Calculated properties

[DFT-r2SCAN] cubic pyrochlore AgSbO3: volume of the conventional unit cell (80 atoms) = 1088 Å³